Task: estimate the r²SCAN result for Ag1 Ga1 Zn1 (F-43m).
Answer: total spin moment 0.00 μB/formula unit

Q: What does r²SCAN give for Cr1 Mn1 O4 (Cmcm)?
A: The total spin moment is 5.00 μB/formula unit.

Task: estimate the r²SCAN+rVV10 result for Cs2 I1 La1 O6 (Fm-3m).
Answer: total spin moment 0.00 μB/formula unit

Task: estimate the r²SCAN result for aluminum tantalate (C2/m).
Answer: total spin moment 0.00 μB/formula unit

Q: What does PBEsol+SOC give for Ho1 Li1 O2 (R-3m) (remark: other calculations of this phase find no net moment)?
A: The total spin moment is 3.87 μB/formula unit.

Q: What does revPBE give for Co1 Cu3 (Pm-3m) (remark: another spin order may be lower)?
A: The total spin moment is 1.21 μB/formula unit.

Q: What does HSE06 give for Ba4 Hf1 O8 Pd2 (Immm)?
A: The total spin moment is 0.00 μB/formula unit.

Q: What does r²SCAN give for Ba5 O18 Tc6 (P-6m2)?
A: The total spin moment is 0.00 μB/formula unit.

Task: estimate the r²SCAN result for AlCr(BO3)2 (C2/m).
Answer: total spin moment 0.00 μB/formula unit

Q: What does r²SCAN give for BaAuSi (P213)?
A: The total spin moment is 0.00 μB/formula unit.

Task: estimate the r²SCAN result for MnFe2Co3 (Cmmm).
Answer: total spin moment 14.00 μB/formula unit

Task: estimate the r²SCAN result for Ba3 N39 Na6 Zr26 (R3).
Answer: total spin moment 0.00 μB/formula unit

Task: estimate the r²SCAN+rVV10 result for Ga1 Sn7 Tl1 (P-43m).
Answer: total spin moment 0.00 μB/formula unit

Task: estimate the r²SCANh result for Ga4 O7 Sr1 (P6_3/m).
Answer: total spin moment 0.00 μB/formula unit

Q: What does OFR2 give for Al2 Fe5 Ga1 (I4/mmm)?
A: The total spin moment is 4.94 μB/formula unit.

Q: What does HSEsol give for Lu1 N2 Y1 (R-3m)?
A: The total spin moment is 0.00 μB/formula unit.